DFT results

compound & symmetry & case & theory & remark & result \\
\hline
IrHf & P2$_{1}$/m & - & r2SCAN & - & EFG asymmetry parameter η at the Hf site 0.72 \\
TiCeNaO$_{4}$ & P4/nmm & - & r2SCAN+U & - & V$_{zz}$ at the Na nucleus -0.46 ×10²¹ V/m²; EFG asymmetry parameter η at the Na site 0.15; Na quadrupolar coupling constant C$_{Q}$ (absolute value) 1.17 MHz; highest pure quadrupole resonance frequency of sodium 0.586 MHz; V$_{zz}$ at the Ti nucleus 2.36 ×10²¹ V/m²; EFG asymmetry parameter η at the Ti site 0.07 \\
Mo$_{7}$OsSe$_{16}$ & P1 & - & HSE06 & - & calculated energy band gap 0.72 eV \\
Y2AuZn4Ga3 & P-4m2 & - & r2SCAN & - & shear modulus μ 40.8 GPa; modulus of elasticity 107 GPa; Poisson's ratio (μ) 0.31; crystal density 7.71 g/cm3; inverse volume compressibility 91.5 GPa; universal anisotropy index A^U 0.18 \\
PdSe$_{6}$Br$_{2}$ & P$\bar{1}$ & - & HSE06 & - & calculated energy band gap 1.62 eV \\
RhMg$_{2}$LaSr & P4/mmm & - & r2SCAN & - & unscreened Drude plasma energy 3.79 eV; minimum principal-axis bare plasma energy ħω_p,min 3.28 eV; lowest bulk plasmon energy 11.58 eV; solar-weighted absorptance of an optically thick sample 46 %; visible transmittance T$_{vis}$ at a film thickness of 10 nm 36 %; hyperbolic bandwidth 0.00 eV \\
ZrRuCoP2 & I-4m2 & - & MS1 & - & near-Fermi-level density of states (DOS, window half-width ≈ 0.2 eV) 0.366 states/eV per atom \\
spinel Sc$_{2}$CdS$_{4}$ & - & - & r2SCAN & - & centroid of the Cd-projected phonon DOS 102 cm⁻¹; centroid of the Sc-projected phonon DOS 206 cm⁻¹; centroid of the S-projected phonon DOS 241 cm⁻¹ \\
PdHfGe & F$\bar{4}$3m & - & SevenNet-0+D3(BJ) (machine-learned potential) & - & bulk modulus B 142 GPa \\
Pt$_{3}$Fr$_{2}$O$_{8}$ & C2/m & - & HSE06 & - & calculated energy band gap 0.00 eV \\
SnRuFeHf & F$\bar{4}$3m & - & r2SCAN & - & bulk modulus B 176 GPa \\
FeZnO$_{3}$ & P$\bar{1}$ & - & r2SCAN+U & - & V$_{zz}$ at the Zn nucleus -2.83 ×10²¹ V/m²; EFG asymmetry parameter η at the Zn site 0.82; Zn quadrupolar coupling constant C$_{Q}$ (absolute value) 8.36 MHz; highest pure quadrupole resonance frequency of zinc 2.28 MHz; V$_{zz}$ at the Fe nucleus 2.56 ×10²¹ V/m²; EFG asymmetry parameter η at the Fe site 0.65 \\
V$_{2}$TiC$_{3}$ & P$\bar{3}$m1 & spin-orbit: if heavy & r2SCAN with the coupling to phonons & - & Sommerfeld coefficient γ (r2SCAN, SOC-corrected where applicable) 11.09 mJ/(mol K²) \\
ordered Mg$_{0.2}$Cd$_{0.8}$Te & I$\bar{4}$m2 & - & r2SCAN+rVV10 and r2SCAN & signs depend on the cell's orientation & piezoelectric coefficient e15 -0.10 C/m2; piezoelectric coefficient e31 -0.11 C/m2 \\
Ca5TeS4 & R-3m & - & HSE06 & - & calculated smallest valence-to-conduction band separation at the same k-point 2.78 eV \\
V$_{2}$NbSe$_{6}$ & C2/m & - & r2SCAN+rVV10 & - & Nb 4d PDOS at E$_{F}$ (states/eV/Nb atom) 0.27; V 3d PDOS at E$_{F}$ (states/eV/V atom) 1.61; Se 4p PDOS at E$_{F}$ (states/eV/Se atom) 0.15 \\